Calculated properties

## tetragonal lead(II) titanate [P4mm]
AM05 results
remark: doubtful: it relaxed to a cell whose proportions differ from the given one's by over 8%
cell volume V: 66.10 Å³
number of atoms in the cell: 5
volume per atom: 13.22 Å³

## YScNb2O8 [P2]
r2SCAN results
unit cell volume: 144.4 Å³
number of atoms in the cell: 12